Computed values

GaAlN2 (Pmc21, No. 26) by hybrid DFT (HSE06) -> total spin moment 0.00 μB per formula unit
MnIn2Br6Cl2 (C2/m, No. 12) by r2SCAN+U+rVV10 -> magnetic moment per formula unit 0.00 μB
Ti8CN2 (C2/m) by DFT (r2SCAN) -> M_tot 0.00 μB per formula unit
W4Mo (I4/mmm, No. 139) by DFT (r2SCAN) -> total spin moment 0.00 μB/formula unit
KGe3Si2 (C2/m, No. 12) by DFT (r2SCAN) -> net moment per formula unit 0.00 μB
KEu(SO4)F (P-1, No. 2) by DFT (r2SCAN) -> total spin moment 7.00 μB per formula unit
NaLi3I4 (Pca21, No. 29) by DFT (r2SCAN) -> total spin moment per formula unit 0.00 μB
Y3Ni2CuSi5S (Pmmn, No. 59) by DFT (r2SCAN) -> magnetic moment per formula unit 0.00 μB
As6O6S2 (P-1) by DFT (r2SCAN) -> net magnetic moment 0.00 μB per formula unit
CrCo2BSb (Cmcm, No. 63) by DFT-PBE (remark: another spin order may be lower) -> total magnetic moment per formula unit 3.17 μB
NaCl-type PaN by DFT (r2SCAN) -> total magnetic moment 0.00 μB/formula unit
W2Fe3Sb (P63/mmc) by DFT (r2SCAN) (remark: another spin order may be lower) -> net moment per formula unit 7.94 μB
FeMg6Ge2 (P-62m, No. 189) by DFT-PBEsol (remark: another spin order may be lower) -> magnetic moment per formula unit 1.48 μB
NiMoO3 (R-3, No. 148) by PBEsol+SOC (remark: another spin order may be lower) -> magnetic moment 1.04 μB per formula unit
SrHfN2 (P4/nmm) by r2SCANh -> M_tot 0.00 μB per formula unit
HfCrGe (I4/mmm, No. 139) by DFT (r2SCAN) -> net moment per formula unit 0.00 μB
CaFeIrGe2 (C2, No. 5) by EV93 (remark: another spin order may be lower) -> M_tot 1.95 μB per formula unit
LaZrBi (I4/mmm, No. 139) by DFT-PBEsol (remark: the magnetic order is undecided) -> total magnetic moment per formula unit 0.26 μB
CsCuF4 (I4/mcm) by r2SCAN+U -> magnetic moment 0.00 μB/formula unit
ZnSiN2 (Pca21) by DFT (r2SCAN) -> net moment per formula unit 0.00 μB
Pt2NiCu5 (R3m, No. 160) by optB88-vdW (remark: another spin order may be lower) -> total spin moment per formula unit 0.55 μB
LaHf6N9 (P-31m) by DFT-PBEsol -> magnetic moment per formula unit 0.00 μB
rock-salt SrO (Fm-3m, No. 225) by hybrid DFT (HSE06) -> magnetic moment 0.00 μB per formula unit
NiZrO3 (R-3) by DFT (r2SCAN) -> total spin moment 0.00 μB/formula unit
Co4MgGe (P-6m2) by PW91 (remark: another spin order may be lower) -> net moment 3.32 μB/formula unit
KCrI2F2 (P-62m, No. 189) by r2SCAN+U -> total magnetic moment 0.00 μB per formula unit
Cr5Al2C3 (R-3m, No. 166) by DFT (r2SCAN) -> net moment per formula unit 0.00 μB
In2TaCl6 (I4/mmm, No. 139) by r2SCAN+rVV10 -> net moment per formula unit 0.00 μB
KMn(SO4)2 (C2/m, No. 12) by r2SCAN+U -> total magnetic moment per formula unit 0.00 μB
Li2Cu2TiTe4 (C2/m, No. 12) by r2SCAN+rVV10 -> magnetic moment 0.00 μB per formula unit
BaIrIn2 (Cmcm, No. 63) by optB86b-vdW -> total magnetic moment per formula unit 0.00 μB
Co2Ni2Cu (P-3m1) by DFT (r2SCAN) (remark: the magnetic order is undecided) -> total spin moment 0.00 μB/formula unit